Simulation summary

C$_{20}$H$_{28}$Cl$_{2}$CoN$_{8}$O$_{12}$ in P$\bar{1}$, No. 2; r2SCAN+rVV10; magnetic moment per formula unit 3.00 μB
PbCoPtO$_{6}$ in P$\bar{3}$1c, No. 163; r2SCAN+U; magnetic moment per formula unit 1.00 μB
Mg$_{3}$Ni$_{2}$Sb in Fmm2, No. 42; PBE; net moment per formula unit 0.00 μB
Rb$_{2}$BaPuF$_{8}$ in I$\bar{4}$m2, No. 119; r2SCAN+U; net magnetic moment 4.00 μB per formula unit
MnNiGeSn in F$\bar{4}$3m, No. 216; PBE (remark: another spin order may be lower); total spin moment 4.19 μB per formula unit
CoNiF$_{2}$Br$_{2}$ in Pm, No. 6; HISS (remark: another spin order may be lower); total spin moment per formula unit 5.00 μB
NaCl-type YSe; r2SCAN+rVV10; magnetic moment per formula unit 0.00 μB
KBa$_{3}$CuTe$_{4}$ in R3m, No. 160; r2SCANh; magnetic moment 0.00 μB per formula unit
La$_{3}$Cu$_{3}$Sb$_{4}$ in I$\bar{4}$3d, No. 220; HSE06; net moment per formula unit 0.00 μB
alpha-PuSi$_{2}$; r2SCAN; total spin moment 0.00 μB per formula unit
Sc$_{6}$Ni$_{14}$PtSi$_{7}$ in R3m, No. 160; r2SCAN (remark: the magnetic order is undecided); magnetic moment per formula unit 0.68 μB
Lu$_{4}$B$_{6}$O$_{15}$ in R3, No. 146; r2SCAN; total spin moment 0.00 μB/formula unit
MnFeNi$_{6}$ in P4/mmm, No. 123; PBEsol; total spin moment per formula unit 9.78 μB
Fe$_{3}$Co$_{4}$Pt in Cmmm, No. 65; AM05 (remark: another spin order may be lower); total magnetic moment 15.13 μB/formula unit
MnSc$_{2}$O$_{4}$ in Fd$\bar{3}$m, No. 227; PBE; total magnetic moment 0.00 μB/formula unit
CsAmPS$_{4}$ in P2$_{1}$/m, No. 11; r2SCAN+rVV10; total magnetic moment 7.0 μB/formula unit
Cd$_{3}$CoS$_{4}$ in Amm2, No. 38; PBE (remark: another spin order may be lower); total moment μ$_{tot}$ 3.00 μB per formula unit
Ru2CoNi2Al5 in P4/mmm; r2SCAN (remark: another spin order may be lower); total magnetic moment 0.51 μB/formula unit
Cs5BaMg6Mn6Bi12 in Pmm2; r2SCAN; net magnetic moment 25.00 μB/formula unit
K$_{4}$Ac$_{7}$Cl$_{25}$ in P2$_{1}$/m, No. 11; r2SCAN; total moment μ$_{tot}$ 0.00 μB per formula unit
Ge$_{3}$SiO$_{8}$ in Cmmm, No. 65; PBEsol; total spin moment 0.00 μB/formula unit
Ba2NbVO6 in I4/mmm; r2SCAN+U; magnetic moment 0.00 μB per formula unit
monoclinic BiCrO$_{3}$; r2SCAN+U; net moment per formula unit 0.00 μB
Na$_{3}$Ce$_{2}$NpSe$_{6}$ in C2/m, No. 12; r2SCAN+rVV10; total spin moment per formula unit 6.0 μB